Computed values

HgMoIr₂ intermetallic (P4/mmm, tetragonal) / TM / electronic DOS in a window of about ±0.2 eV centered on the Fermi energy: 0.540 states/eV per atom / mean carrier speed at the Fermi energy: 6.194 10⁵ m/s
Ga4BiAs3 (Amm2) / r²SCAN+rVV10 (remark: metallic, and in good metals electrons carry most of the heat) / B/G: 1.63 / longitudinal wave speed c_L: 4.39 km s⁻¹ / v_t: 2.55 km s⁻¹ / average sound speed v_avg: 2.83 km s⁻¹ / characteristic Debye temperature Θ: 290 K / minimal lattice thermal conductivity (k_min): 0.62 W/(m K)
Y3IrS2 (I4/mmm) / r2SCAN / product of resistivity and electron mean free path along the least favourable axis: 26.4 ×10⁻¹⁶ Ω m²
CaMnO(AsO₄) (P2₁2₁2₁, orthorhombic) / r²SCAN+U / As–O nearest-neighbor distance: 1.68 angstrom / Mn–O nearest-neighbor distance: 1.85 angstrom / Ca–O nearest-neighbor distance: 2.29 angstrom
AcAuAsH (P3m1, trigonal) / r2SCAN / electric field gradient V_zz at Ac: 10.0 ×10²¹ V/m² / EFG asymmetry parameter η at the Ac site: 0.00 / electric field gradient V_zz at As: -11.3 ×10²¹ V/m² / EFG asymmetry parameter η at the As site: 0.00 / As NQCC (absolute value): 84.9 MHz / highest As NQR frequency: 42.5 MHz
BaY2F8 (C2/m) / r2SCAN / average volume per atom: 14.0 Å^3/atom
Mg₂Sc₃Pd₄ intermetallic (P3̄m1, trigonal) / PBEsol / elastic constant C33: 151.3 GPa / elastic constant C44: 17.55 GPa / isotropic Poisson ratio (VRH): 0.402 / polycrystalline longitudinal sound velocity: 4.335 km s⁻¹ / aggregate shear-wave velocity V_S: 1.755 km s⁻¹ / elastic Debye temperature θ_D: 228.9 K
ZrTaN₂ (zirconium tantalum nitride) (P3̄m1, trigonal) / optB88-vdW / electronic DOS in a window of about ±0.2 eV centered on the Fermi energy: 0.412 states/eV per atom / mean carrier speed at the Fermi energy: 4.865 10⁵ m/s
Fm-3m SrO(100) on F-43m AlAs(100) / r²SCAN+rVV10 / separation work: 1.31 J m-2 / smallest cross-interface atomic separation: 1.78 angstrom / interfacial dipole shift: -3.70 eV
YCu₆Al₆ intermetallic (Immm, orthorhombic) / r2SCAN / elastic tensor component C11: 226 GPa / elastic tensor component C12: 61.4 GPa / elastic tensor component C13: 75.6 GPa / elastic tensor component C22: 280 GPa / elastic tensor component C23: 41.1 GPa / elastic tensor component C33: 258 GPa
YGeSbO₅ (Pbca, orthorhombic) / r2SCAN / hole effective mass along the b axis: 2.6 m_0 / m_h* along c: 3.5 m_0 / m_h* (∥ a): 12 m_0
lutetium orthotantalate (P2/c, monoclinic), (010) slab / r2SCAN / surface ionization potential (IP): 7.98 eV
C₁₀H₁₅NO₂S (P2₁, monoclinic) / r²SCAN+rVV10 / electric field gradient V_zz at N: -6.34 ×10²¹ V/m² / EFG asymmetry parameter η at the N site: 0.50 / N NQCC (absolute value): 3.13 MHz / highest N NQR frequency: 2.75 MHz / electric field gradient V_zz at S: 3.40 ×10²¹ V/m² / EFG asymmetry parameter η at the S site: 0.70
PbSiGe₂ (C2/m, monoclinic), under uniaxial strain of +1% in the [010] direction / r2SCAN / lowest zone-center optical phonon frequency (negative if imaginary): 34.18 1/cm
CdTe₂ (cadmium telluride) (Pa3̄, cubic) / r2SCAN / average volume per atom: 31.4 Å^3/atom
Ti₂CrCo intermetallic (P4/mmm, tetragonal) / r²SCAN with spin–orbit coupling / spin-only saturation magnetization μ₀M_s: 0.31 T
CuPtTeO6 (C2/c) / r2SCAN / elastic tensor component C44: 21.9 GPa / elastic tensor component C55: 46.7 GPa / elastic tensor component C66: 77.6 GPa / elastic tensor component C15: 46.3 GPa / elastic tensor component C25: -9.7 GPa / elastic tensor component C35: 36.8 GPa
CaLaCuSe₂S (Cmcm, orthorhombic), conduction-band electrons / r²SCAN with spin–orbit coupling / Seebeck coefficient S at T = 900 K and doping concentration 1e+18 cm⁻³: -616 μV K⁻¹ / Seebeck coefficient S at T = 900 K and doping concentration 1e+19 cm⁻³: -418 μV K⁻¹ / Seebeck coefficient S at T = 900 K and doping concentration 1e+20 cm⁻³: -226 μV K⁻¹ / Seebeck coefficient S at T = 900 K and doping concentration 1e+21 cm⁻³: -72 μV K⁻¹
CsSr₂F₅ (cesium strontium fluoride) (I4/mmm, tetragonal) / PET-MAD-S 1.6 (machine-learned potential) / formation energy from the elements: -3.77 eV/atom
S₀.₃₇As₀.₃₄Ge₀.₂₉ glass / r²SCAN+rVV10 (remark: a learned potential made the glass) / mass density: 3.822 g/cm3 / elastic modulus (E): 28.875 GPa / mean number of nearest neighbours: 2.903 / mean bond length ⟨d⟩: 2.368 angstrom / formation energy E_f: -0.093 eV/atom
Al₂SiO₅ (Pnnm, orthorhombic), Cr atom occupying a Si lattice site (Cr_{Si}), sublattice concentration 1/4 / HSE06 / theoretical largest gap near E_F: 4.338 eV / theoretical energy gap between occupied and unoccupied states: 4.338 eV / total spin moment m_s of the cell: 2 Bohr magnetons / maximum site-projected spin moment: 1.670 Bohr magnetons [experimental value: undoped Al2SiO5 (andalusite, Pnnm): band gap = 9.2 eV (300 K, normal-incidence specular reflectance)]
Na₂MgHfS₄ (sodium magnesium hafnium sulfide) (P2/m, monoclinic) / r²SCAN shifted to the HSE06 gap / refractive index in the long-wavelength limit: 2.32 / high-frequency dielectric constant ε_∞: 5.40 / real refractive index (589 nm): 2.49 / birefringence in the long-wavelength limit: 0.167 / Δn(589 nm): 0.298 / threshold energy for direct absorption of 1 per micrometer: 2.32 eV
a-Ta₀.₉Er₀.₁O₂.₄ on top of GaN / dielectric-dependent PBE0 (remark: a learned potential made the glass; 4f levels left out) / theoretical band gap of the dielectric: 5.622 eV
CsCl-type LiPd (Pm-3m), +1% biaxial strain in the (111) plane / PET-MAD-S 1.6 (machine-learned potential) / lowest zone-center optical phonon frequency (negative if imaginary): 365.7 1/cm
zinc succinate (C2/c, monoclinic), conduction-band electrons / HSE06 with spin–orbit coupling / maximum PF/τ at 300 K: 15 ×10¹⁰ W/(m K² s) / maximum PF/τ at 600 K: 25 ×10¹⁰ W/(m K² s) / maximum PF/τ at 900 K: 30 ×10¹⁰ W/(m K² s)
BaSrAg₂BiSb (Imm2, orthorhombic) / SevenNet-0 (machine-learned potential) (remark: without LO-TO splitting) / ω_max(Γ): 123 1/cm
Ti₂AuAl intermetallic (I4/mmm, tetragonal) / PBEsol / average volume per atom: 15.8 Å^3/atom
diboron trioxide-I / GW (G0W0@r²SCAN) / theoretical E_g: 10.29 eV [experimental value: band gap = 9.0 eV (α, hexagonal)]
Ga₂VMoO₆ (gallium vanadium molybdenum oxide) (C2/c, monoclinic) / r²SCAN+U / m*_DOS (electrons): 12 m_0 / CB effective density of states at 300 K: 1.1e+21 cm⁻³ / separation between the lowest conduction band and the next one of the same spin: 0.03 eV / effective mass of holes: 18 m_0 / valence-band density-of-states effective mass: 10 m_0 / hole effective density of states (Nv) at 300 K: 8.4e+20 cm⁻³
hexagonal ZnS (101̄0) [4H polytype]/Tm₂O₂S (0001) / r²SCAN+rVV10 / separation work: 0.957 J m-2 / smallest cross-interface atomic separation: 2.01 angstrom / interfacial dipole shift: 1.19 eV
DyPdSb (dysprosium palladium antimonide) (P6₃mc, hexagonal), conduction-band electrons / r²SCAN with spin–orbit coupling (remark: The undoped crystal's own electrons and holes change the coefficient by 10 μV/K or more up to 10²¹ per cm³ at 300 K, up to 10²¹ at 600 K and up to 10²¹ at 900 K, and the second set's often at heavier doping and lower temperature too. Those values hang on the overlap, and on giving electrons and holes the same relaxation time. In the DFT code and without spin-orbit coupling, HSE06 gives these bands no gap) / Seebeck coefficient S at T = 300 K and doping concentration 1e+18 cm⁻³: -15 μV K⁻¹ / Seebeck coefficient S at T = 300 K and doping concentration 1e+19 cm⁻³: -16 μV K⁻¹ / Seebeck coefficient S at T = 300 K and doping concentration 1e+20 cm⁻³: -26 μV K⁻¹ / Seebeck coefficient S at T = 300 K and doping concentration 1e+21 cm⁻³: -42 μV K⁻¹
Ba₃SiS₅ (Pnma, orthorhombic), p-type carriers / HSE06 with spin–orbit coupling / Seebeck coefficient S at T = 900 K and doping concentration 1e+18 cm⁻³: 789 μV K⁻¹ / Seebeck coefficient S at T = 900 K and doping concentration 1e+19 cm⁻³: 591 μV K⁻¹ / Seebeck coefficient S at T = 900 K and doping concentration 1e+20 cm⁻³: 393 μV K⁻¹ / Seebeck coefficient S at T = 900 K and doping concentration 1e+21 cm⁻³: 194 μV K⁻¹